First-principles data

crystal  space group  functional  result
PbBaSiS₄  P2₁/m  r2SCAN+rVV10  conventional cell volume (Z = 2) 355.2 Å³
ZnFe₃La₂Sb₄  P-4m2  DFT-PBEsol  unit-cell volume 204.1 Å³; number of atoms in the cell 10
Ru2AlGa  P4/mmm  r2SCAN+rVV10  conventional cell volume (4 atoms) 53.15 Å³; volume per atom 13.29 Å³
Zn₂Cd₂MgSe₅  R3m  DFT-r2SCAN  volume of the conventional unit cell (hexagonal axes) 774.5 Å³; number of formula units Z 3; volume per atom 25.82 Å³